First-principles data

* InCu9Mg2 (R-3m): DFT-r2SCAN width of hyperbolic range 0.00 eV, mean interband ε2 from 800 to 2500 nm 33
* ScNi2Zn2 (C2/m): DFT-r2SCAN width of hyperbolic range 0.00 eV, mean interband ε2 from 800 to 2500 nm 37
* Ag7Pd2Ca3 (R-3m): DFT-r2SCAN width of hyperbolic range 0.00 eV, mean interband ε2 from 800 to 2500 nm 30
* Pd6SbAs2 (C2/m): DFT-r2SCAN width of hyperbolic range 0.00 eV, mean interband ε2 from 800 to 2500 nm 50
* IrRhYGe2 (P4/nmm): DFT-r2SCAN width of hyperbolic range 0.00 eV, mean interband ε2 from 800 to 2500 nm 32
* YCuSn2 (P4/nmm): DFT-r2SCAN width of hyperbolic range 0.00 eV, mean interband ε2 from 800 to 2500 nm 42
* PdScBa (P4/nmm): DFT-r2SCAN width of hyperbolic range 0.00 eV, mean interband ε2 from 800 to 2500 nm 26
* Co3Y2Ge (P63/mmc): DFT-r2SCAN width of hyperbolic range 0.00 eV, mean interband ε2 from 800 to 2500 nm 34
* AgPtPd (P3m1): DFT-r2SCAN width of hyperbolic range 0.00 eV, mean interband ε2 from 800 to 2500 nm 41
* Sn3InCu4Ca2 (P-4m2): DFT-r2SCAN width of hyperbolic range 0.00 eV, mean interband ε2 from 800 to 2500 nm 23
* Sn3PtPd4Ba2 (P-4m2): DFT-r2SCAN width of hyperbolic range 0.00 eV, mean interband ε2 from 800 to 2500 nm 27
* In2RhBa2 (C2/m): DFT-r2SCAN width of hyperbolic range 0.00 eV, mean interband ε2 from 800 to 2500 nm 30